Ca2Pt5P2 in P4/mmm by r²SCAN => shear modulus G 54.5 GPa, Young's modulus (Y) 145 GPa, negative ratio of transverse to axial strain 0.34, D_calc 12.4 g/cm³, bulk modulus of elasticity 145 GPa, universal anisotropy factor AU 0.56
Zn2Si2As3P in C2 by r²SCAN => shear modulus G 51 GPa, Young's modulus (Y) 127 GPa
CaCrF6 in R-3 by r2SCAN+U => shear modulus G 16 GPa, Young's modulus (Y) 33 GPa
Cu2TiSn in P4/mmm by r²SCAN => shear modulus G 57.8 GPa, Young's modulus (Y) 150 GPa, negative ratio of transverse to axial strain 0.30, D_calc 7.93 g/cm³, bulk modulus of elasticity 124 GPa, universal anisotropy factor AU 0.50
Cr2TiO5 in C2/c by r2SCAN+U => shear modulus G 112 GPa, Young's modulus (Y) 284 GPa
Ba5AuP in P21/m by r2SCAN+rVV10 => shear modulus G 6.0 GPa, Young's modulus (Y) 15.7 GPa, negative ratio of transverse to axial strain 0.30, D_calc 4.44 g/cm³, bulk modulus of elasticity 13.1 GPa, universal anisotropy factor AU 2.0
SrZr4(AsO4)6 in R-3 by r²SCAN => shear modulus G 36.3 GPa, Young's modulus (Y) 87.1 GPa, negative ratio of transverse to axial strain 0.20, D_calc 3.80 g/cm³, bulk modulus of elasticity 44.6 GPa, universal anisotropy factor AU 0.97
Co6AlGe in P4/mmm by r²SCAN => shear modulus G 95.7 GPa, Young's modulus (Y) 247 GPa, negative ratio of transverse to axial strain 0.29, D_calc 8.32 g/cm³, bulk modulus of elasticity 196 GPa, universal anisotropy factor AU 1.0